CuGeSiP3 in Cm / DFT (r2SCAN) / volume of the conventional unit cell 443.3 Å³ / number of atoms in the cell 24 / volume per atom 18.47 Å³
Rb2KCrF6 in Fm-3m / r2SCAN+U / volume of the conventional unit cell (Z = 4) 684.4 Å³ / volume per atom 17.11 Å³
gallium titanium nitride GaTi3N2 in P6_3/mmc / DFT (r2SCAN) / volume of the conventional unit cell (Z = 2) 141.0 Å³ / volume per atom 11.75 Å³
PbGeSi in P-1 / DFT (PBEsol) / volume of the conventional unit cell 161.1 Å³ / number of atoms in the cell 6
Ti3P2S3 in P-62m / DFT (PBEsol) / volume of the conventional unit cell 129.9 Å³ / number of atoms in the cell 8
α-strontium metatantalate / r2SCANh / volume of the conventional unit cell (36 atoms) 472.0 Å³
titanium dioxide (TiO2) in Pna2_1 / Buckingham (force field) / volume of the conventional unit cell (Z = 4) 306.0 Å³
RuNiAl2 in P4/mmm / MACE-MPA-0 (machine-learned potential) / volume of the conventional unit cell (Z = 1) 51.62 Å³